Calculated properties

With PBEsol, we obtain for ZnLiNaO2 (P3m1) (-1.2% uniaxial strain along [0001]) a volume per atom of 10.7 A^3/atom.

Calculations on AlSn15O32 (Fmmm) with PBEsol yield a volume per atom of 12.0 A^3/atom.

Calculations on CdTa3P2S2 (P6_3/mmc) with r2SCAN yield a volume per atom of 18.3 A^3/atom.

Calculations on γ-Ge3N4 (Fd-3m) with BEEF-vdW yield a volume per atom of 10.3 A^3/atom.

Calculations on In2Cu2PdIrTi2 (P-4m2) with r2SCAN yield a volume per atom of 15.6 A^3/atom.

Calculations on CaLaB12 (P4/mmm) with r2SCAN yield a volume per atom of 10.2 A^3/atom.

Calculations on MgAg3Zn3 (P63/m) with r2SCAN yield a volume per atom of 16.0 A^3/atom.

Calculations on MnY3Na4S8 (R-3m) with r2SCAN yield a volume per atom of 21.7 A^3/atom.

With r²SCAN+rVV10, we obtain for Ba2SiAs2 (P21/c) a volume per atom of 30.6 A^3/atom.

With r2SCAN, we obtain for YNi2Ge (P63/mmc) a volume per atom of 16.2 A^3/atom.

Calculations on AlGaLa (Amm2) with PET-OMat-S (machine-learned potential) yield a volume per atom of 24.7 A^3/atom.

With r2SCAN, we obtain for Mn5Ti3P4 (Pm) a volume per atom of 12.8 A^3/atom.

With r2SCAN, we obtain for Bi2La2Ca (P4/mbm) a volume per atom of 34.3 A^3/atom.

Calculations on MoCo (Pm-3m) with r2SCAN (remark: not the ground state) yield a volume per atom of 13.5 A^3/atom.

Calculations on Ca4AsS2Cl (I4/mmm) with r²SCAN+D3(BJ) yield a volume per atom of 24.0 A^3/atom.

With PBEsol, we obtain for RhNaCs2I4Br2 (C2/m) a volume per atom of 38.2 A^3/atom.